First-principles data

crystal  symmetry  system  functional  remark  result
ZnTe  -  F diffusing interstitially, charge state -1  DFT-HSE06  -  3D migration energy barrier E$_m$ 0.89 eV
monoclinic HfO$_2$  -  Ta diffusing interstitially, charge state +2, unpaired electrons: 1  DFT-r2SCAN  this method missed its lab check  E$_{mig}$ for diffusion along [1 0 1] 2.70 eV
GaN  -  As diffusing interstitially, charge state +3  DFT-r2SCAN  this method missed its lab check  migration energy barrier E$_m$ within the (0 0 1) plane 0.97 eV
bulk 2H-WSe$_2$  P6$_3$/mmc  Zn diffusing interstitially, charge state +2  DFT-r2SCAN  -  2D migration barrier in the (0 0 1) plane 0.55 eV
zircon-type ZrSiO$_4$  I4$_1$/amd  Ru diffusing interstitially, charge state +2  DFT-r2SCAN  At the highest saddle the closed shell isn't the lowest electronic state; If the spin changes on the way, to 2 unpaired electrons, the barrier in r2SCAN could be as low as 1.82 eV; If the spin changes on the way, to 2 unpaired electrons, the barrier in HSE06 could be as low as 1.93 eV  migration barrier height along [0 0 1] 2.08 eV; three-dimensional diffusion barrier (upper limit) 3.97 eV
ordered zincblende SiGe  -  La diffusing interstitially, charge state +3  RPA+ on r2SCAN's orbitals  In r2SCAN, at the highest saddle, a mostly empty level lies below the host's valence edge, so the defect may not quite hold this charge there; At the highest saddle the closed shell isn't the lowest electronic state; r2SCAN's gap at that k-point is only 0.20 eV in one structure, and the RPA is unsure at small gaps  energy barrier for migration in three dimensions 1.11 eV
bulk 2H-MoS$_2$  -  F diffusing interstitially, charge state -1  RPA+ on HSE06's orbitals  r2SCAN's barrier changed by -0.11 eV from the smaller supercell to the larger, so it may not be converged in the cell's size; The program warned of gap_may_close; this method missed its lab check  migration energy barrier E$_m$ within the (0 0 1) plane 1.16 eV
zincblende ZnS  -  Sn diffusing interstitially, charge state +2  DFT-HSE06  In r2SCAN a form with the displaced host atom further from the guest, or the host further rearranged, lies up to 0.2 eV below the lowest compact form; this method missed its lab check  energy barrier for migration in three dimensions 0.38 eV